DFT results

Ba2BiAs2 (Immm)
functional: r2SCAN+rVV10
optical reflectivity R at 450 nm: 42 %
optical reflectivity R at 550 nm: 43 %
optical reflectivity R at 633 nm: 47 %
optical reflectivity R at 650 nm: 47 %

tetragonal CoMn2 (I4/mmm)
functional: DFT-r2SCAN
magnetic moment per atom: 0.00 Bohr magnetons per atom

AgScS2 (P-3m1), S vacancy, in the growth that favours it most
functional: r2SCAN with HSE06 band edges
remark: further charges may be stable
E_form at the VBM (q = +2): 0.69 eV
E_form at the VBM (q = +1): 1.72 eV
E_form at the VBM (q = 0): 2.47 eV

triclinic F2O6RhS2 (P-1)
functional: r2SCAN+rVV10
C24: -8.4 GPa
C25: -2.9 GPa
C26: 1.9 GPa
C34: 4.1 GPa
C35: -2.6 GPa
C36: -0.3 GPa

InSn4Te5 (R-3m)
functional: DFT-r2SCAN
magnetic moment per atom: 0.00 Bohr magnetons per atom

Hf2Ga3 on top of GaN(0001)
functional: r2SCAN with HSE06 band edges
remark: this method failed its lab check
n-type Schottky barrier: -0.12 eV
p-type Schottky barrier: 3.27 eV

In28.1Sn9.9O62 glass
functional: r2SCAN+rVV10
remark: a learned potential made the glass; this method failed its lab check; its conductivities tend to be low
kAF (T = 100 K): 0.435 W/mK
kAF (T = 150 K): 0.570 W/mK
kAF (T = 200 K): 0.665 W/mK
kAF (T = 250 K): 0.730 W/mK
kAF (T = 400 K): 0.830 W/mK
kAF (T = 500 K): 0.859 W/mK

monoclinic Mn2PaSe6 (C2/m)
functional: r2SCAN+rVV10
N(EF): 0.47 per eV per atom

orthorhombic Ce2CuMg4Pt (Amm2), +2.25% shear strain between [100] and [010]
functional: DFT-PBEsol
mean distance to the closest neighbouring atom: 2.786 Å
shortest Ce–neighbor distance in the first coordination shell: 2.895 Å
distance from cerium to the furthest atom in its first coordination sphere: 3.432 Å

GaAl3AsSb3 (R3m), -1.5% uniaxial strain along [1-100]
functional: DFT-PBEsol
min. optical phonon freq. at Γ (imag. as negative): 38.31 cm^-1

tetragonal CdK2O4Zr (I-4), on the lattice of K2CdTiO4
functional: r2SCAN+D3(BJ)-ATM
low-frequency dielectric constant: 7.9

GdHg (Pm-3m)
functional: DFT-r2SCAN
lightness (L*): 78
color coordinate a*: 2
CIE 1976 b* coordinate: 7
chroma (C*ab): 7

tetragonal Ge2O8SiSn (P-4)
functional: DFT-PBEsol
min. optical phonon freq. at Γ (imag. as negative): 30.41 cm^-1
one-third of the trace of the high-frequency dielectric tensor: 2.755
polarization-averaged long-wavelength refractive index: 1.660
signed birefringence (nε − nω): 0.040

rhombohedral Rh4Sc2ZnZr (R-3m)
functional: DFT-r2SCAN
elastic shear modulus: 61.5 GPa
Young's modulus E: 164 GPa
Poisson's ratio: 0.33
density ρ: 8.56 g/cc
bulk modulus: 165 GPa
universal elastic anisotropy index: 0.02

orthorhombic CdCs2Sb2Zn (Ibam)
functional: r2SCAN+rVV10
lightness (L*): 69
color coordinate a*: -4
CIE 1976 b* coordinate: -7
chroma (C*ab): 8

Sr2Mg3F10 (C2/m)
functional: DFT-r2SCAN
convex hull distance ΔE_hull: 38 meV per atom
cohesive energy: 5.13 eV atom⁻¹
density ρ: 3.99 g/cc

tetragonal SSe3Zn4 (P-4m2)
functional: PET-MAD-S 1.6 (machine-learned potential)
V/N: 21.9 A^3/atom

triclinic Co3La4MnO12 (P-1)
functional: r2SCAN+U
convex hull distance ΔE_hull: 3 meV per atom
density ρ: 6.94 g/cc

hexagonal Cl9Cr2Cs3 (P6_3/mmc)
functional: r2SCAN+U+rVV10
electron effective mass in the ab plane: 5.0 m₀

tetragonal BaCu2F2S2Sr (P4mm)
functional: DFT-r2SCAN
phonon free energy Fph(50 K): 31 meV per atom
phonon free energy Fph(100 K): 26 meV per atom
phonon free energy Fph(200 K): 6 meV per atom
phonon free energy Fph(298 K): -25 meV per atom
phonon free energy Fph(600 K): -163 meV per atom
phonon free energy Fph(1000 K): -406 meV per atom

monoclinic Ni3O16Te3Ti2 (Cm)
functional: DFT-HSE06
maximum absolute local magnetic moment on Ni (atomic-sphere integration): 1.71 μB

triclinic CuO4W (P-1)
functional: DFT-r2SCAN
magnetic moment per atom: 0.00 Bohr magnetons per atom

monoclinic Cu2S2Se2SiZn (C2)
functional: DFT-PBEsol
unit-cell parameter a: 11.90 Å
length of lattice vector b: 5.336 Å
unit-cell parameter c: 5.349 Å
cell angle beta (conventional cell): 116.1 °

monoclinic Cs2Hg2S5Th (P2/c)
functional: r2SCAN+rVV10
calculated smallest valence-to-conduction band separation at the same k-point: 2.50 eV
calculated Eg^SOC: 2.49 eV